First-principles data

MnCrAs (P4/nmm) by r2SCAN+rVV10 -> volume of the conventional unit cell (Z = 2) 94.68 Å³
TlScRbCsCl6 (F-43m) by PET-MAD-S 1.6 (machine-learned potential) -> conventional cell volume (40 atoms) 1341 Å³
Ni4MnSc (F-43m) by r2SCAN -> unit cell volume (24 atoms) 304.7 Å³
Zr4CN3 (R-3m) by r2SCAN -> volume of the unit cell (hexagonal axes) 295.9 Å³, number of atoms in the cell 24
ZnNb4Ge (P4/mcc) by r2SCAN -> cell volume V (12 atoms) 202.3 Å³
EuNiZnAl2 (Fmm2) by SevenNet-l3i5 (machine-learned potential) -> unit cell volume (Z = 4) 379.6 Å³, volume per atom 18.98 Å³
L10-ordered GaMn by PBEsol -> cell volume V 25.84 Å³, number of atoms in the cell 2
Ac3HfAs5 (P63/mcm) by PBEsol -> volume of the unit cell (18 atoms) 449.6 Å³, volume per atom 24.98 Å³
Hf2B3C (Imm2) by MACE-MPA-0 (machine-learned potential) -> unit-cell volume 113.1 Å³, number of formula units Z 2
Gd4O5 (I4cm) by r2SCAN+rVV10 -> cell volume V (72 atoms) 1256 Å³
GaPtCoMn (F-43m) by PET-OMat-S (machine-learned potential) -> cell volume V (Z = 4) 216.5 Å³
SnRu2BaO6 (P4/mmm) by PBEsol (remark: doubtful) -> conventional cell volume (10 atoms) 122.1 Å³
Al6GaMg (Amm2) by r2SCAN -> volume of the unit cell 266.4 Å³, number of atoms in the cell 16
CaLaAsSe (R3m) by r2SCAN+rVV10 -> unit cell volume (hexagonal axes) 336.1 Å³, number of formula units Z 3
titanium(IV) carbide (P6/mmm) by PBEsol -> unit-cell volume (6 atoms) 61.98 Å³
ZnAg2Au (P4/mmm) by HISS -> cell volume 67.10 Å³, number of formula units Z 1, volume per atom 16.77 Å³
ZrBiLaCaO6 (R3) by HSE06 -> conventional cell volume (hexagonal axes) 453.0 Å³, number of atoms in the cell 30
Hg7InS6Cl5 (P-1) by PBE -> volume of the unit cell (Z = 2) 1074 Å³
TaPt2Pd (Pmmn) by r2SCAN+SOC -> unit cell volume (8 atoms) 123.2 Å³, volume per atom 15.41 Å³
InGa3P3Sb (P3m1) by AM05 -> volume of the conventional unit cell 188.2 Å³, number of formula units Z 1
Ti4NbC4N (C2/m) by r2SCAN -> unit cell volume 204.8 Å³, number of formula units Z 2
Er2Si2O7 (P21/c) by r2SCAN+rVV10 -> unit cell volume 274.6 Å³, number of formula units Z 2
ZnRh5V4 (P4/mmm) by r2SCAN -> cell volume V (Z = 1) 135.5 Å³
SrAg2PbGe (C2) by PBEsol -> unit-cell volume (10 atoms) 236.3 Å³